DFT results

Sc3O4 (space group Cmcm, #63) / r2SCAN / minimum over directions of the r2SCAN phonon-limited resistivity ρ at 300 K 28.09 μΩ·cm / r2SCAN electrical resistivity anisotropy ratio (max/min) 6.50 / electrical resistivity due to phonon scattering at 77 K, calculated with Ziman's formula and the r2SCAN functional 4.56 μΩ·cm / phonon-limited temperature coefficient of resistivity α (r2SCAN, 300 K) 0.443 % per K / r2SCAN Drude scattering time τ at 300 K 10.8 fs / Drude plasma frequency calculated with r2SCAN 2.80 eV
Nb2Ti2C3 (space group C2/m, #12) / r2SCAN / minimum over directions of the r2SCAN phonon-limited resistivity ρ at 300 K 20.63 μΩ·cm
Ga2Ir3Ac (space group P6/mmm, #191) / r2SCAN / minimum over directions of the r2SCAN phonon-limited resistivity ρ at 300 K 8.70 μΩ·cm / r2SCAN electrical resistivity anisotropy ratio (max/min) 7.65 / electrical resistivity due to phonon scattering at 77 K, calculated with Ziman's formula and the r2SCAN functional 4.35 μΩ·cm / phonon-limited temperature coefficient of resistivity α (r2SCAN, 300 K) 0.345 % per K / r2SCAN Drude scattering time τ at 300 K 7.6 fs / Drude plasma frequency calculated with r2SCAN 5.58 eV
Ga3Pt4La2 (space group Cmce, #64) / r2SCAN / minimum over directions of the r2SCAN phonon-limited resistivity ρ at 300 K 121.22 μΩ·cm / r2SCAN electrical resistivity anisotropy ratio (max/min) 1.55 / electrical resistivity due to phonon scattering at 77 K, calculated with Ziman's formula and the r2SCAN functional 31.92 μΩ·cm / phonon-limited temperature coefficient of resistivity α (r2SCAN, 300 K) 0.340 % per K / r2SCAN Drude scattering time τ at 300 K 4.1 fs / Drude plasma frequency calculated with r2SCAN 2.90 eV